First-principles data

ZrTaZn4 (F-43m) by MACE-MPA-0 (machine-learned potential) => unit-cell volume (24 atoms) 378.4 Å³
Ag2PbZrS4 (C2/m) by PET-OMat-S (machine-learned potential) => unit-cell volume 374.7 Å³, number of formula units Z 2
Cd2SSe (P3m1, trigonal) by MACE-MPA-0 (machine-learned potential) => unit-cell volume 113.0 Å³, number of formula units Z 1
MgV4O8 (C2) by r²SCAN+U => unit-cell volume (Z = 2) 290.9 Å³, volume per atom 11.19 Å³